DFT results

Within DFT-r2SCAN, Nb4NiCu3 in Pmm2 is found to have a unit cell volume of 119.3 Å³ and a number of formula units Z of 1.
Within DFT-PBEsol, B8 Cr1 Fe1 La2 in #38 is found to have a volume of the conventional unit cell (24 atoms) of 251.2 Å³.
Within r2SCAN+rVV10+SOC, ordered Mo<sub>0.25</sub>W<sub>0.75</sub>N<sub>2</sub> in #187 is found to have a unit-cell volume of 113.3 Å³ and a number of atoms in the cell of 12.
Li6 Pd2 Si1 in #166 was studied in DFT-r2SCAN, where its unit cell volume (hexagonal axes, Z = 3) equals 370.4 Å³ and its volume per atom equals 13.72 Å³.
Ca1 Mg2 O6 Sc2 in #63 was studied in DFT-r2SCAN, where its cell volume V (Z = 4) equals 483.6 Å³ and its volume per atom equals 10.99 Å³.
CdCl2-type CoCl<sub>2</sub> was studied in DFT-PBEsol, where its unit-cell volume (hexagonal axes, 9 atoms) equals 184.9 Å³.
(NH<sub>4</sub>)<sub>2</sub>B<sub>4</sub>O<sub>7</sub>·2H<sub>2</sub>O in #43 was studied in r2SCAN+rVV10, where its unit cell volume equals 1814 Å³, its number of formula units Z equals 8 and its volume per atom equals 8.400 Å³.
Within DFT-PBEsol, Mo3 Si8 W1 in #12 is found to have a unit cell volume of 319.5 Å³ and a number of formula units Z of 2.